First-principles data

| Compound | Symmetry | Theory | Result |
|---|---|---|---|
| Mg2Rb2AsP | P-6m2 | r²SCAN+rVV10 | unit-cell volume (6 atoms) 182.3 Å³ |
| GeCN2O | Cc | DFT (PBEsol) | unit cell volume (Z = 4) 194.6 Å³; volume per atom 9.730 Å³ |
| NaVO3 | P4mm | r²SCAN+rVV10 | cell volume V 56.40 Å³; number of formula units Z 1; volume per atom 11.28 Å³ |
| spinel Mn2LiO4 | - | DFT (PBE) | volume of the conventional unit cell 574.0 Å³; number of atoms in the cell 56 |
| Sn2Ta | P6_422 | MACE-MPA-0 (machine-learned potential) | volume of the conventional unit cell (Z = 3) 186.3 Å³ |
| Sn2GePb | P-6m2 | DFT (PBEsol) | unit cell volume 264.7 Å³; number of formula units Z 2 |
| hcp Sc | P6_3/mmc | MACE-MPA-0 (machine-learned potential) | conventional cell volume 48.63 Å³; number of atoms in the cell 2 |
| Ag3Se2 | P-421m | PET-OMat-S (machine-learned potential) | unit cell volume (Z = 2) 237.2 Å³ |
| NaHgCl2 | P4/mmm | DFT (PBE) | unit cell volume (Z = 1) 104.4 Å³; volume per atom 26.10 Å³ |
| Bi3CaO4Te2 | Amm2 | DFT (r2SCAN) | volume of the conventional unit cell (Z = 2) 418.6 Å³ |
| WTaSi2 | P-6m2 | PET-OMAD-S (machine-learned potential) | unit cell volume (Z = 1) 60.57 Å³ |
| CaCoC2H | Amm2 | DFT (r2SCAN) | conventional cell volume (10 atoms) 100.6 Å³ |
| Al2PdBaO5 | C2 | DFT (r2SCAN) | unit-cell volume 2098 Å³; number of atoms in the cell 144; volume per atom 14.57 Å³ |
| GaAlAu4Y6 | Cmmm | r²SCAN+D3(BJ)-ATM | volume of the conventional unit cell 548.7 Å³; number of formula units Z 2 |
| GeH3Cl | Cmc21 | HSE06+D3 | cell volume (Z = 4) 340.1 Å³ |
| rock-salt CdTe | Fm-3m | DFT (LDA) | volume of the conventional unit cell 210.5 Å³; number of atoms in the cell 8; volume per atom 26.32 Å³ |